First-principles data

Calculations on Al2In2As3Sb (R3m) with r²SCAN yield an energy of formation of -0.4 eV/atom. Calculations on BaPbHgO2Br2 (Cm) with r2SCAN+rVV10 yield an energy of formation of -1.6 eV/atom. With r²SCAN, we obtain for Zn15Mg2Y2 (R-3m) an energy of formation of -0.3 eV/atom. With r²SCAN, we obtain for LiBrO4·H2O (C2/c) an energy of formation of -0.6 eV/atom.